With SevenNet-0+D3(BJ) (machine-learned potential), we obtain for silver tetrachlorogallate (AgGaCl4) (No. 2) a volume of the unit cell (Z = 2) of 320.3 Å³ and a volume per atom of 26.70 Å³. Calculations on WSiO5 (No. 15) with r2SCANh yield a volume of the unit cell (Z = 4) of 349.7 Å³ and a volume per atom of 12.49 Å³. With r2SCAN+rVV10, we obtain for Pd3ZrSSe4 (No. 156) a cell volume (9 atoms) of 175.2 Å³. With DFT (PBEsol), we obtain for Cd3Hg2ZnTe6 (No. 156) a cell volume (12 atoms) of 398.7 Å³. With AM05, we obtain for Li3Cl2At (No. 44) a conventional cell volume (12 atoms) of 304.0 Å³. Calculations on Hf3Nb3SnSb (No. 146) with PET-OMat-S (machine-learned potential) yield a cell volume (hexagonal axes) of 485.8 Å³ and a number of formula units Z of 3. With r2SCAN+U, we obtain for Na2Ti3Cl8 (No. 12) a volume of the unit cell of 637.3 Å³ and a number of formula units Z of 2. With r2SCAN+D3(BJ)-ATM, we obtain for Ga2BNAs2 (No. 8) a cell volume of 186.9 Å³, a number of atoms in the cell of 12 and a volume per atom of 15.57 Å³.